- hexagonal Hf$_4$SnAsN$_2$ (#187): DFT-r2SCAN number of 4s electrons per arsenic atom in filled states 1.4, E$_F$-referenced center of mass of the occupied As 4s partial DOS -11.93 eV, number of 4p electrons per arsenic atom in filled states 3.7, E$_F$-referenced center of mass of the occupied As 4p partial DOS -3.76 eV, number of 2p electrons per nitrogen atom in filled states 4.0, E$_F$-referenced center of mass of the occupied N 2p partial DOS -5.96 eV
- orthorhombic CsCuGaF$_6$ (#74): r2SCAN+U number of 5p electrons per cesium atom in filled states 6.0, occupied Cs 5p band center relative to the valence band maximum -5.78 eV, number of 3d electrons per copper atom in filled states 9.1, occupied Cu 3d band center relative to the valence band maximum -2.82 eV, number of 4s electrons per gallium atom in filled states 0.4, occupied Ga 4s band center relative to the valence band maximum -6.58 eV
- rhombohedral Sb$_4$As$_3$ (#166): r2SCAN+rVV10 number of 5s electrons per antimony atom in filled states 1.8, E$_F$-referenced center of mass of the occupied Sb 5s partial DOS -9.52 eV, number of 5p electrons per antimony atom in filled states 3.0, E$_F$-referenced center of mass of the occupied Sb 5p partial DOS -3.83 eV, number of 4s electrons per arsenic atom in filled states 1.8, E$_F$-referenced center of mass of the occupied As 4s partial DOS -11.13 eV
- monoclinic RbKAs$_2$S$_4$ (#5): r2SCAN+rVV10 number of 4p electrons per rubidium atom in filled states 6.0, occupied Rb 4p band center relative to the valence band maximum -10.15 eV, number of 3p electrons per potassium atom in filled states 6.0, occupied K 3p band center relative to the valence band maximum -13.21 eV, number of 4s electrons per arsenic atom in filled states 1.8, occupied As 4s band center relative to the valence band maximum -10.03 eV